Calculated properties

| crystal | space group | method | remark | total magnetic moment per formula unit [μB] |
|---|---|---|---|---|
| ZrFe$_{3}$ | R3m, rhombohedral | r2SCAN | - | 6.26 |
| MnZrO$_{3}$ | R3c, rhombohedral | r2SCAN | - | 0.00 |
| Rh$_{6}$Sn$_{4}$B | P6$_{3}$/mmc, hexagonal | r2SCAN | - | 0.00 |
| Ba$_{2}$NiPtO$_{6}$ | R-3m, rhombohedral | r²SCAN+U | the magnetic order is undecided | 2.12 |
| RbSnTeCl | Pmm2 | HSE06 | - | 0.00 |
| Ag$_{2}$MnSnSe$_{4}$ | I-42m, tetragonal | PBEsol+SOC | other calculations of this phase find no net moment | 4.95 |
| ErAuAg | I4mm, tetragonal | PBEsol+SOC | another spin order may be lower | 2.40 |
| CsTeSe | Cm | r²SCAN+rVV10 | - | 0.00 |
| CaCu$_{3}$Si$_{3}$GeO$_{12}$ | R-3, rhombohedral | HSE06 | another spin order may be lower | 3.0 |
| YZrO2N | R3m | r2SCAN | - | 0.00 |
| Li$_{5}$VO(PO$_{4}$)$_{2}$ | Ibam, orthorhombic | r²SCAN+U | - | 2.00 |
| Fe$_{5}$O(OH)$_{3}$F$_{6}$ | P1, triclinic | r²SCAN+U | the magnetic order is undecided | 0.00 |
| RbNaBaH$_{4}$ | I4mm, tetragonal | rev-vdW-DF2 | - | 0.00 |
| BiCu$_{4}$O$_{3}$ | P-1, triclinic | r²SCAN+rVV10 | the magnetic order is undecided | 0.79 |
| TlBa2SbO6 | C2/m | r2SCAN | - | 0.00 |
| GaBN2 | Pna21 | r2SCAN | - | 0.00 |